r2SCAN predicts that fergusonite YbNbO4 (at 600 K) has a frequency ω at which the normalized cumulative κL of 100 nm grains reaches 50% of 81 cm-1 and a frequency ω at which the normalized cumulative κL of 100 nm grains reaches 90% of 408 cm-1.
r2SCAN predicts that tetragonal CuMg2InS4 (space group I-42m, tetragonal) (at 600 K) has a frequency ω at which the normalized cumulative κL of 100 nm grains reaches 50% of 52 cm-1 and a frequency ω at which the normalized cumulative κL of 100 nm grains reaches 90% of 131 cm-1.